r2SCAN predicts that BaIn2GaGe [Imm2] has a n(Ge 4p) per atom summed over filled states of 3.0 and a germanium 4p band centre (filled states only, Fermi level at zero) of -3.15 eV.
r²SCAN+rVV10 predicts that indium hydroxide (In(OH)3) [R-3] has a calculated density of 4.40 g/cm³, an energy relative to competing phases of -23 meV per atom and an atomisation energy per atom of 4.01 eV/atom. Experimentally, In(OH)3 (cubic, Im-3) has a density of 4.4 g/cm³ (298 K).